Calculated properties

According to r²SCAN, Cu2CrTi3S8 in R-3m, rhombohedral has a cell volume V (hexagonal axes) of 740.5 Å³ and a number of atoms in the cell of 42.

At the r²SCAN level, ScNbIn2 in P4/mmm shows a cell volume V of 81.96 Å³ and a number of formula units Z of 1.

According to GGA-PBE, LiYSi in P-62m, hexagonal has a cell volume V (9 atoms) of 180.4 Å³ and a volume per atom of 20.04 Å³.

At the r²SCAN level, Cu(BF4)F in C2/c, monoclinic shows a cell volume V of 341.9 Å³ and a number of formula units Z of 4.